ScMg2Pt2 [Pmmn] by DFT (r2SCAN) → mean Bader atomic volume of scandium 11.1 Å^3, mean Bader atomic volume of magnesium 6.7 Å^3, mean Bader atomic volume of platinum 35.8 Å^3